Calculations on Cl diffusing interstitially in tetragonal SnO (stannous oxide) (space group No. 129) (tetragonal, singly negative) with r2SCAN yield a ΔEm for migration in the (0 0 1) plane of 0.07 eV and a three-dimensional diffusion barrier (upper limit) of 1.27 eV. Calculations on B migration by the interstitial mechanism in MoS2 (space group P63/mmc) (bulk 2H, charge +1) with r2SCAN yield a ΔEm for migration in the (0 0 1) plane of 0.49 eV and a three-dimensional diffusion barrier (upper limit) of 0.83 eV. With r2SCAN, we obtain for diffusion of As-site S via As vacancies in cubic BAs (boron arsenide) (space group No. 216) (zinc-blende, net charge 0) (remark: In r2SCAN the search met a form with two or more host atoms on other elements' sites, 4.0 eV under the path's top; The program warned of excitonic_instability at the lowest form or on the highest hop, so an electronic state may not be the lowest; At the highest saddle the closed shell isn't the lowest electronic state) a migration barrier for 3D percolation of 6.45 eV. With r2SCAN, we obtain for Ru diffusing interstitially in ZnSe (zinc(II) selenide) (doubly positive) (remark: The program warned of excitonic_instability at the lowest form or on the highest hop, so an electronic state may not be the lowest; At the highest saddle the closed shell isn't the lowest electronic state; If the spin changes on the way, to 2 unpaired electrons, the barrier in r2SCAN in the smaller cell could be as low as 1.50 eV; If the spin changes on the way, to 4 unpaired electrons, the barrier in r2SCAN could be as low as 1.34 eV; this method missed its lab check) a migration energy Em for 3D transport of 2.13 eV. Calculations on Si diffusing interstitially in rhombohedral LiTaO3 (lithium tantalate) (space group No. 161) (rhombohedral, doubly positive) with HSE06 yield a migration barrier for 3D percolation of 3.02 eV. With r2SCAN, we obtain for In diffusing interstitially in SiC (silicon carbide) (4H, singly positive) (remark: this method missed its lab check) a ΔEm for migration in the (0 0 1) plane of 3.24 eV. Calculations on As diffusing interstitially in AlN (aluminum nitride) (singly negative) with RPA+ on HSE06's orbitals (remark: this method missed its lab check) yield a migration energy Em for 3D transport of 1.66 eV. With r2SCAN, we obtain for N diffusing interstitially in cubic Ta (tantalum metal) (space group No. 229) (bcc) a migration barrier for 3D percolation of 1.56 eV.